DFT results

| Formula | Space group | Method | Remark | Net magnetic moment [μB per formula unit] |
|---|---|---|---|---|
| monoclinic Dy2O3 | C2/m | r²SCAN | 4f moments left out | 0.00 |
| TiNb$_{2}$MoO$_{6}$ | R3 | MS-PBEl | another spin order may be lower | 2.02 |
| In$_{3}$Cr$_{2}$NiO$_{6}$ | C2/m | vdW-DF-cx | not the ground state | 7.02 |
| ScMn$_{2}$Al$_{4}$ | I4/mmm | r²SCAN | other calculations of this phase find no net moment | 4.45 |